First-principles data

[r2SCAN] orthorhombic trizirconium tetranitride, electron self-trapping (remark: no self-trapped carrier was found): trapping energy = 0.00 eV
[r2SCAN] SiO2 (silicon(IV) oxide) (No. 122), small hole polaron: trapping energy = 0.85 eV, level above valence band = 1.98 eV, distortion energy = 1.13 eV
[r2SCAN] Ruddlesden–Popper Sr3Ti2O7 (No. 139), small hole polaron: trapping energy = 0.46 eV, level above valence band = 1.47 eV, distortion energy = 1.01 eV
[r2SCAN+rVV10] CaZn2Sb2 (No. 164), electron self-trapping (remark: no self-trapped carrier was found): trapping energy = 0.00 eV
[r2SCAN] Be2Ge2AsP3 (No. 5), small hole polaron (remark: no self-trapped carrier was found): trapping energy = 0.00 eV
[r2SCAN] enargite-type copper selenophosphate, small hole polaron (remark: no self-trapped carrier was found): trapping energy = 0.00 eV
[r2SCAN] β-LiAsSe2, electron self-trapping (remark: no self-trapped carrier was found): trapping energy = 0.00 eV
[r2SCAN+rVV10] LaBi3Se6 (P21/m), self-trapped hole (remark: no self-trapped carrier was found): trapping energy = 0.00 eV
[r2SCAN] BaAlF5 (barium aluminum pentafluoride) (No. 14), electron self-trapping: trapping energy = 0.78 eV, level below conduction band = 4.89 eV, distortion energy = 4.11 eV
[r2SCAN+rVV10] ethylene glycol (C2H6O2), electron self-trapping (remark: no self-trapped carrier was found): trapping energy = 0.00 eV
[r2SCAN] Sr2ZrO4 (No. 55), electron self-trapping: trapping energy = 0.30 eV, level below conduction band = 1.37 eV, distortion energy = 1.07 eV, hopping barrier = 0.13 eV
[r2SCAN] Ba2MgMoO6 (No. 225), electron self-trapping: trapping energy = 0.27 eV, level below conduction band = 1.10 eV, distortion energy = 0.83 eV
[r2SCAN] Ca(OH)Cl (P63mc), self-trapped hole: trapping energy = 0.86 eV, level above valence band = 2.78 eV, distortion energy = 1.92 eV
[r2SCAN] B2CS (No. 122), small hole polaron (remark: no self-trapped carrier was found): trapping energy = 0.00 eV
[r2SCAN] NaY(PO4)F (No. 12), electron self-trapping: trapping energy = 0.38 eV, level below conduction band = 1.49 eV, distortion energy = 1.11 eV
[r2SCAN] bytízite (Cu3SbSe3), small hole polaron (remark: no self-trapped carrier was found): trapping energy = 0.00 eV